DFT results

1. beta-hafnium oxyphosphate, p-type carriers: HSE06 + spin-orbit coupling Seebeck coefficient (1e+18 cm⁻³ doping, 900 K) 792 μV/K, Seebeck coefficient (1e+19 cm⁻³ doping, 900 K) 594 μV/K, Seebeck coefficient (1e+20 cm⁻³ doping, 900 K) 396 μV/K, Seebeck coefficient (1e+21 cm⁻³ doping, 900 K) 203 μV/K
2. Cu3AuS2 (space group No. 1), electron transport: HSE06 + spin-orbit coupling Seebeck coefficient (1e+18 cm⁻³ doping, 900 K) -598 μV/K, Seebeck coefficient (1e+19 cm⁻³ doping, 900 K) -404 μV/K, Seebeck coefficient (1e+20 cm⁻³ doping, 900 K) -217 μV/K, Seebeck coefficient (1e+21 cm⁻³ doping, 900 K) -72 μV/K
3. rubidium hydroxide (space group No. 36), p-type carriers: r2SCAN + spin-orbit coupling Seebeck coefficient (1e+18 cm⁻³ doping, 900 K) 855 μV/K, Seebeck coefficient (1e+19 cm⁻³ doping, 900 K) 657 μV/K, Seebeck coefficient (1e+20 cm⁻³ doping, 900 K) 459 μV/K, Seebeck coefficient (1e+21 cm⁻³ doping, 900 K) 270 μV/K
4. CuBS2 (space group No. 4), electron transport: r2SCAN + spin-orbit coupling (remark: The undoped crystal's own electrons and holes change the coefficient by 10 μV/K or more up to 10¹⁸ per cm³ at 900 K, and the second set's often at heavier doping and lower temperature too. Those values hang on the gap, and on giving electrons and holes the same relaxation time. r2SCAN usually makes a gap too narrow. HSE06 gives these bands a gap of 1.96 eV) Seebeck coefficient (1e+18 cm⁻³ doping, 900 K) -625 μV/K, Seebeck coefficient (1e+19 cm⁻³ doping, 900 K) -528 μV/K, Seebeck coefficient (1e+20 cm⁻³ doping, 900 K) -332 μV/K, Seebeck coefficient (1e+21 cm⁻³ doping, 900 K) -142 μV/K